{"compound": "orthorhombic Ca₂NiP₂Pt", "space_group": "Pmc2₁, no. 26", "method": "r²SCAN", "distance between the nearest nickel and phosphorus atoms [angstrom]": 2.16, "distance between the nearest platinum and phosphorus atoms [angstrom]": 2.27, "distance between the nearest calcium and phosphorus atoms [angstrom]": 2.94}